* LuScMn2Ru2Si4 in C222: vdW-DF2 net spin moment 0.54 μB/atom
* Rb2SnI2Br4 in I4/mmm: r2SCAN + SOC VB spin splitting 0.00 meV, coefficient α of the SOC-induced valence-band spin splitting 0.00 eV Å, magnitude of the conduction-band spin splitting 0.00 meV, spin-splitting coefficient α for conduction electrons 0.00 eV Å
* CuHfSi in I4/mmm: DFT-r2SCAN resistivity–mean free path product along the worst axis 18.6 ×10⁻¹⁶ Ω m²
* half-Heusler FeTaSb, calculated at 600 K: DFT-r2SCAN frequency below which phonons contribute 50% of κ_L 95 cm^-1, frequency below which phonons contribute 90% of κ_L 171 cm^-1
* (11-2) Sr2CoB2O6 surface in C2/m, O-terminated, with O and Sr beneath, from the bulk band edges: DFT-HSE06 surface ionisation energy 5.64 eV
* In2Bi2Sb2Te9 in C2/m: SCAN+rVV10 volume 32.7 Å^3/atom
* AlInPSb in P21/m: DFT-r2SCAN a-axis lattice constant 3.809 Å, length of lattice vector b 4.969 Å, c lattice constant 9.813 Å, ρ 5.306 g cm⁻³, mean distance to the closest neighbouring atom 2.582 Å, cell angle beta (conventional cell) 96.94 degrees
* ZrGeSeS3 in Cmc21: r2SCAN+rVV10 average QTAIM charge of Zr 1.99 e, average QTAIM charge of Ge 0.73 e, average QTAIM charge of Se -0.86 e, average QTAIM charge of S -0.62 e
* Sr2Sc2(B2O5)(BO3)2 in P-1, electrons: r2SCAN + SOC (remark: The electrons are so heavy that they may hop rather than move in bands, which the calculation assumes) Seebeck coefficient (1e+18 cm⁻³ doping, 900 K) -839 μV/K, Seebeck coefficient (1e+19 cm⁻³ doping, 900 K) -641 μV/K, Seebeck coefficient (1e+20 cm⁻³ doping, 900 K) -443 μV/K, Seebeck coefficient (1e+21 cm⁻³ doping, 900 K) -247 μV/K
* Ni7Pt3Fe2 in C2/m: optB86b-vdW net spin moment 0.94 μB/atom
* In4Ni2Y in Pnma: DFT-r2SCAN In 5p electron count per atom (filled states) 2.2, normalized first moment of the occupied In 5p projected density of states about E_F -3.24 eV
* Ti10CrBi4Sb in I422: DFT-r2SCAN largest on-site spin moment (sphere-integrated) 2.55 Bohr magnetons
* C9H13Ga in P-1: DFT-HSE06 computed bandgap 4.45 eV
* C12H12BiCl3N2 in P-1: r2SCAN+rVV10 elastic stiffness C24 -1.8 GPa, elastic stiffness C25 -1.2 GPa, elastic stiffness C26 20.8 GPa, elastic stiffness C34 -0.5 GPa, elastic stiffness C35 1.1 GPa, elastic stiffness C36 -3.7 GPa
* Zn2CuPd4Y in R-3m: DFT-r2SCAN bare conduction-electron plasma energy E_p 4.98 eV, lowest of the three principal unscreened plasma energies 3.82 eV, energy of the lowest plasmon mode 11.15 eV, plasmonic quality factor −ε_1/ε_2 at 633 nm 0.47, solar absorptivity of the opaque material 35 %, visible transmittance T_vis at a film thickness of 10 nm 31 %
* Cu4SnIn in F-43m, keeping the InNbCu4 lattice: MACE-MPA-0 (machine-learned potential) lowest zone-centre optic mode frequency (negative when imaginary) 76.90 cm^-1
* V3Nb2Cu15Se20 in P-42m: r2SCAN shifted to the HSE06 gap computed E_onset − E_g 0.48 eV, direct absorption edge (α = 10 μm⁻¹) 2.35 eV, α at 589 nm (direct transitions only) 0.065 per μm, ideal solar cell efficiency η (thickness L = 0.5 μm, direct absorption) 13.9 %
* Bi3Ag5Sr in P4/nmm: DFT-r2SCAN computed bandgap 0.00 eV
* PdBiF6 in Fm-3m: DFT-r2SCAN F 2p electron count per atom (filled states) 5.6, normalized first moment of the occupied F 2p projected density of states about E_F -4.20 eV
* (001) Ni3La2 surface in Cmce, terminated by half a layer of La, with Ni beneath and, on the other side, terminated by half a layer of La, with 2 Ni beneath: DFT-r2SCAN mean specific surface energy 1.08 J m⁻², tensile surface stress averaged over both faces and all in-plane directions 1.9 N/m
* quaternary Heusler AlCoFeTi, calculated at 600 K: DFT-r2SCAN frequency below which phonons contribute 50% of κ_L 189 cm^-1, frequency below which phonons contribute 90% of κ_L 282 cm^-1
* CaCsSbI6 in P312: r2SCAN+rVV10 mean Cs Bader volume 41.5 Å^3, mean Ca Bader volume 14.6 Å^3, mean Sb Bader volume 23.2 Å^3, mean I Bader volume 55.5 Å^3
* cordylite (NaBaCe2C4O12F): r2SCAN+U Na phonon band center 188 cm^-1, Ba phonon band center 85 cm^-1, Ce phonon band center 130 cm^-1, C phonon band center 1014 cm^-1, O phonon band center 495 cm^-1, F phonon band center 201 cm^-1
* MgBa2As2 in Cmc21, Mg self-interstitial (Mg_i): r2SCAN+rVV10 with HSE06 band edges (remark: further charges may be stable) ZPL (h⁺ capture at q = 0) 1.08 eV, E_rel (h⁺ capture at q = 0) 0.26 eV, mean phonon energy ħω for hole capture at q = 0 22 meV, classical barrier for nonradiative hole capture in charge state 0 0.64 eV, PL peak position for radiative hole capture by the 0 charge state 0.82 eV, FWHM at 300 K of the luminescence from hole capture by a centre of charge 0 0.28 eV
* Sn2VNb5 in P-4m2: DFT-r2SCAN Nb 4d electron count per atom (filled states) 4.3, normalized first moment of the occupied Nb 4d projected density of states about E_F -1.87 eV, V 3d electron count per atom (filled states) 3.8, normalized first moment of the occupied V 3d projected density of states about E_F -1.41 eV, Sn 5s electron count per atom (filled states) 1.2, normalized first moment of the occupied Sn 5s projected density of states about E_F -8.40 eV
* SnIr5Mg2B2 in P4/mbm: DFT-r2SCAN ħω_p 3.73 eV, root-mean-square Fermi velocity 7.58 ×10⁵ m/s, resistivity–mean free path product (ρλ) 28.2 ×10⁻¹⁶ Ω m², minimum plasma frequency 3.07 eV, maximum plasma frequency 4.80 eV, ρλ along the most favorable axis 17.7 ×10⁻¹⁶ Ω m²
* Mn3Nb6O11 in P-3m1: DFT-HSE06 size of the largest magnetic moment inside any manganese atomic sphere 4.22 Bohr magnetons
* GeSi5 in Imm2, uniaxial strain ε = +2% along [001]: sX-LDA computed bandgap 0.65 eV
* Ga2MgSiN4 in I-42m, Mg vacancy (V_Mg): r2SCAN with HSE06 band edges (remark: further charges may be stable) number of unpaired electrons in the +1 charge state 3, number of unpaired electrons in the 0 charge state 2, number of unpaired electrons in the -1 charge state 1, number of unpaired electrons in the -2 charge state 0.00
* Li2SiTeO6 in R3: DFT-HSE06 computed minimum direct energy gap 5.77 eV
* β-BiKS2, electron carriers: r2SCAN + SOC (remark: The undoped crystal's own electrons and holes change the coefficient by 10 μV/K or more up to 10¹⁸ per cm³ at 900 K, and the second set's often at heavier doping and lower temperature too. Those values hang on the gap, and on giving electrons and holes the same relaxation time. r2SCAN usually makes a gap too narrow. HSE06 gives these bands a gap of 1.54 eV) Seebeck coefficient (1e+18 cm⁻³ doping, 900 K) -547 μV/K, Seebeck coefficient (1e+19 cm⁻³ doping, 900 K) -361 μV/K, Seebeck coefficient (1e+20 cm⁻³ doping, 900 K) -176 μV/K
* PtRhCr in C2/m: DFT-r2SCAN B_0 221 GPa